Calculated properties

* monoclinic Mo2TiSe3Te3 in Cm, using the Hf2TiSe3Te3 cell parameters: r2SCAN+rVV10 mean density of states in a window of roughly ±0.2 eV centred on EF 0.496 states/eV per atom